Computed values

When trigonal magnesium mercury telluride MgHg2Te3 in No. 164 is calculated with MACE-MPA-0 (machine-learned potential), the conventional cell volume is 173.1 Å³ and the number of formula units Z is 1.
We ran r²SCAN on monoclinic intermetallic V2Re2Mo3 in No. 12 and found that its conventional cell volume is 206.0 Å³ and its number of atoms in the cell is 14.
When orthorhombic yttrium ruthenium germanide Y2Ru3Ge5 in No. 72 is calculated with r²SCAN, the conventional cell volume is 701.2 Å³ and the number of atoms in the cell is 40.
We ran LAK on Li3Nb3Fe2OsSn3 in Imm2 and found that its conventional cell volume is 370.6 Å³, its number of formula units Z is 2 and its volume per atom is 15.44 Å³.
We ran r²SCAN on trigonal cesium sodium zinc antimonide CsNaZn2Sb2 in No. 164 and found that its conventional cell volume (6 atoms) is 185.2 Å³ and its volume per atom is 30.87 Å³.
When rock-salt GaAs is calculated with MS2, the conventional cell volume is 146.6 Å³ and the number of formula units Z is 4.
We ran r²SCAN on monoclinic intermetallic Ba3SrZn4In4 in No. 6 and found that its conventional cell volume is 346.1 Å³, its number of formula units Z is 1 and its volume per atom is 28.84 Å³.
When monoclinic potassium gold cadmium sulfide KAuCdS2 in No. 13 is calculated with GGA-PBEsol, the conventional cell volume is 252.9 Å³ and the number of atoms in the cell is 10.
When cubic Y2O3 in Ia-3 is calculated with GGA-PBE, the conventional cell volume (Z = 16) is 1212 Å³ and the volume per atom is 15.15 Å³.
We ran PET-OMat-S (machine-learned potential) on tetragonal BaWO4 and found that its conventional cell volume (24 atoms) is 424.3 Å³.
We ran PET-OMat-S (machine-learned potential) on CrP in Cmcm and found that its conventional cell volume is 95.09 Å³ and its number of atoms in the cell is 8.
We ran r2SCAN+rVV10 on rhombohedral cobalt gold oxide CoAuO2 in No. 166 and found that its conventional cell volume (hexagonal axes) is 130.0 Å³ and its number of atoms in the cell is 12.
We ran r²SCAN on monoclinic intermetallic SrCaAl in No. 12 and found that its conventional cell volume (Z = 4) is 459.4 Å³.
We ran r2SCAN+U on monoclinic Co1 Cs3 O5 in No. 12 and found that its conventional cell volume (Z = 4) is 897.5 Å³ and its volume per atom is 24.93 Å³.
When tetragonal intermetallic La2Pd2In in No. 127 is calculated with r²SCAN, the conventional cell volume is 248.7 Å³, the number of atoms in the cell is 10 and the volume per atom is 24.87 Å³.
When trigonal barium uranium vanadium oxide Ba3U2VO9 in No. 164 is calculated with r2SCAN+U, the conventional cell volume is 235.7 Å³ and the number of formula units Z is 1.
When orthorhombic intermetallic CaAg3Al2 in No. 65 is calculated with GGA-PBEsol, the conventional cell volume (Z = 2) is 228.8 Å³ and the volume per atom is 19.06 Å³.
We ran DFT-LDA on tetragonal intermetallic NiCo6Ag in No. 123 and found that its conventional cell volume (Z = 1) is 86.30 Å³.
We ran r²SCAN on tetragonal strontium yttrium sulfide SrY2S4 in No. 122 and found that its conventional cell volume is 621.3 Å³, its number of formula units Z is 4 and its volume per atom is 22.19 Å³.
When trigonal C1 O8 Sn3 in No. 156 is calculated with MACE-MPA-0 (machine-learned potential), the conventional cell volume is 276.8 Å³, the number of atoms in the cell is 12 and the volume per atom is 23.07 Å³.
We ran MACE-MPA-0 (machine-learned potential) on trigonal intermetallic AuPdCo6In4 in No. 156 and found that its conventional cell volume is 181.4 Å³ and its number of formula units Z is 1.
We ran r2SCAN+rVV10 on monoclinic Al1 As3 O6 in No. 9 and found that its conventional cell volume is 584.4 Å³ and its number of atoms in the cell is 40.
When tetragonal Ca1 Mo1 O6 Te1 in No. 113 is calculated with r2SCAN+U, the conventional cell volume (Z = 2) is 259.9 Å³ and the volume per atom is 14.44 Å³.
When chalcopyrite CuBSe2 in No. 122 is calculated with DFT-LDA, the conventional cell volume is 259.4 Å³, the number of atoms in the cell is 16 and the volume per atom is 16.21 Å³.